First-principles data

half-Heusler VCoGe, neutral Ge-on-vanadium antisite defect, 24-atom supercell by DFT-LDA → calculated widest gap in the density of states around E_F 0.515 eV, calculated energy of the lowest unoccupied state relative to the highest occupied state 0.000 eV
Ba₂Ag₆Zn₃ (No. 189) by r2SCAN meta-GGA → small-sphere absorption in water over the 400–700 nm range 23 μm²/μm³, small-sphere absorption in water over the 700–1350 nm range 5.4 μm²/μm³
PbEuZr₂O₆ (No. 44) by r2SCAN+U → avg. spin mag. moment per Eu (own + induced) 6.99 Bohr magnetons
NiPt, (001) film, about 8 Å thick by DFT (PBEsol) → net magnetic moment μ 0.50 Bohr magnetons per atom